Computed values

crystal	symmetry	system	theory	high-energy cut-off of the phonon spectrum [meV]
InAl3N4	Cm	n-type carriers	PBEsol on HSE06 bands	106
YZnSn2	P4/nmm	-	PBEsol with spin–orbit coupling	24
TaRu3	Pm-3m	-	PBEsol with spin–orbit coupling	27
Nb4GaSnC2	P-6m2	-	r²SCAN	77
V2P	Pnma	-	r²SCAN	63
Sr4RhZn3	Pmm2	-	r²SCAN	24
Pt5AgSi	P4/mmm	-	PBEsol with spin–orbit coupling	48
La3Ta2N6	I4/mmm	-	PBEsol with spin–orbit coupling	110
Hf5Si3	P63/mcm	-	r²SCAN	47
Cu3Au-type ScPt3	-	-	r²SCAN	33
ErNiP	P63/mmc	-	r²SCAN	48
Y2CuAuAl6	P4mm	-	r²SCAN	48